Calculated properties

LDA run on In2NAs [R3m, #160] (remark: doubtful) finished: mean Fermi velocity = 3.591 10⁵ m/s
MS1 run on Au2TiAl [P4/mmm, #123] (remark: doubtful) finished: mean Fermi velocity = 5.974 10⁵ m/s
HSE06 run on NbAu [Pmma, #51] (remark: doubtful) finished: mean Fermi velocity = 5.219 10⁵ m/s
AM05 run on Sc2NiZn [P4/mmm, #123] (remark: doubtful) finished: mean Fermi velocity = 4.194 10⁵ m/s
PBEsol run on MoNi2Cu [P4/mmm, #123], in the MoPt2Cu lattice (remark: doubtful) finished: mean Fermi velocity = 3.273 10⁵ m/s
HISS run on LaScCu2 [Fm-3m] (remark: doubtful) finished: mean Fermi velocity = 4.729 10⁵ m/s
PBEsol run on RuAg3 [P-6m2, #187] (remark: doubtful) finished: mean Fermi velocity = 4.434 10⁵ m/s, largest spin moment on one atom = 0.561 μB
PBEsol run on Fe3Ni [Immm, #71] finished: mean Fermi velocity = 2.555 10⁵ m/s, spin polarisation near the Fermi level = -47.49 %, largest spin moment on one atom = 2.549 μB
TM run on LiTaPt2 [P4/mmm, #123] (remark: doubtful) finished: mean Fermi velocity = 5.926 10⁵ m/s
HSE06 run on RuNi3 [I4/mmm] finished: mean Fermi velocity = 4.159 10⁵ m/s, shear modulus (Hill average) = 113.1 GPa, Young's modulus (Hill average) = 295.3 GPa, elastic constant C11 = 343.6 GPa, elastic constant C12 = 215.8 GPa, elastic constant C13 = 199.6 GPa
LDA run on InAgAs2 [P2/m, #10] (remark: doubtful) finished: mean Fermi velocity = 6.880 10⁵ m/s
HSE06 run on Zr2TiGa [P4/mmm, #123], in the Zr2TiSn lattice (remark: doubtful) finished: mean Fermi velocity = 3.209 10⁵ m/s